Simulation summary

| crystal | symmetry | case | functional | result |
|---|---|---|---|---|
| tetragonal Hf$_{4}$NbFe$_{5}$ | P4/mmm | (110)-layered antiferromagnetic order | PBEsol | near-Fermi-level density of states (DOS, window half-width ≈ 0.4 eV) 0.805 states/eV per atom; maximum site-projected spin moment 0.228 μ_B; E − E$_{FM}$ (reference started ferromagnetic) 10.21 meV per Fe atom |
| orthorhombic Sr$_{2}$Rh$_{4}$ZnGa$_{3}$ | C222 | gallium-site tin (Sn$_{\mathrm{Ga}}$) (4-fold site), 1/9 substitution | PBEsol | near-Fermi-level density of states (DOS, window half-width ≈ 0.4 eV) 0.384 states/eV per atom |
| tetragonal Ti$_{2}$NbCu$_{12}$ | I4/m | at 15 gigapascals | r2SCAN | near-Fermi-level density of states (DOS, window half-width ≈ 0.4 eV) 0.496 states/eV per atom |
| tetragonal Nb$_{4}$NiAs | P4/mcc | niobium-site zirconium (Zr$_{\mathrm{Nb}}$), 1/16 substitution | HSE06 | near-Fermi-level density of states (DOS, window half-width ≈ 0.4 eV) 0.583 states/eV per atom |
| tetragonal Hf$_{3}$TiN$_{4}$ | P4/mmm | neutral nitrogen vacancy (V$_{\mathrm{N}}$) (next to 2 Hf and 4 Ti), 32-atom simulation cell | PBEsol | near-Fermi-level density of states (DOS, window half-width ≈ 0.4 eV) 0.346 states/eV per atom |
| ZrTaNbMoS8 | Pmm2 | - | HSE06+D3(BJ) | near-Fermi-level density of states (DOS, window half-width ≈ 0.4 eV) 0.203 states/eV per atom; spin polarization near E$_{F}$ 29.91 %; maximum site-projected spin moment 0.445 μ_B; enthalpy of mixing ΔH$_{mix}$ from the Pmm2 end members ZrTa$_{2}$MoS$_{8}$ and ZrNb$_{2}$MoS$_{8}$ 0.933 meV atom⁻¹ |
| WAs2 | C2/m | neutral W interstitial, 36-atom cell | HSEsol | near-Fermi-level density of states (DOS, window half-width ≈ 0.4 eV) 0.301 states/eV per atom |
| monoclinic V$_{2}$W | C2/m | - | HSE06 | near-Fermi-level density of states (DOS, window half-width ≈ 0.4 eV) 0.828 states/eV per atom; highest Gamma-point phonon wavenumber of the calculated cell 323.1 cm^-1 |
| Nb5Mn | P4/mmm | - | HSE03 | near-Fermi-level density of states (DOS, window half-width ≈ 0.4 eV) 0.832 states/eV per atom |
| monoclinic SrLa$_{2}$Ag$_{2}$Al$_{7}$ | C2/m | neutral silver vacancy (V$_{\mathrm{Ag}}$), 36-atom simulation cell | vdW-DF2 | near-Fermi-level density of states (DOS, window half-width ≈ 0.4 eV) 0.472 states/eV per atom |
| orthorhombic Au$_{3}$Cu$_{5}$ | Cmmm | - | vdW-DF-cx | near-Fermi-level density of states (DOS, window half-width ≈ 0.4 eV) 0.287 states/eV per atom |
| orthorhombic Cs$_{4}$Mg$_{2}$Pb$_{2}$As$_{3}$P | Fmm2 | using the Cs$_{4}$Mg$_{2}$Cd$_{2}$As$_{3}$P cell parameters | r2SCAN | near-Fermi-level density of states (DOS, window half-width ≈ 0.4 eV) 0.178 states/eV per atom |
| tetragonal Ba$_{2}$Ag$_{4}$SbAs$_{3}$ | P$\bar{4}$m2 | neutral silver vacancy (V$_{\mathrm{Ag}}$) (site 3 of 3), 30-atom simulation cell | PBEsol | near-Fermi-level density of states (DOS, window half-width ≈ 0.4 eV) 0.368 states/eV per atom |
| monoclinic Co$_{2}$Pd$_{3}$Ni$_{3}$ | Cm | palladium-site silver (Ag$_{\mathrm{Pd}}$) (next to 2 Co, 5 Ni and 5 Pd), 1/9 substitution | vdW-DF2 | near-Fermi-level density of states (DOS, window half-width ≈ 0.4 eV) 1.298 states/eV per atom; spin polarization near E$_{F}$ -62.64 %; total magnetic moment per cell 18.36 μ_B; maximum site-projected spin moment 1.797 μ_B |
| hexagonal ZrTi | P$\bar{6}$m2 | (3+3) SL | WC | near-Fermi-level density of states (DOS, window half-width ≈ 0.4 eV) 1.316 states/eV per atom |
| orthorhombic SrMg$_{2}$Pd | Cmcm | - | HSE06 | near-Fermi-level density of states (DOS, window half-width ≈ 0.4 eV) 0.471 states/eV per atom |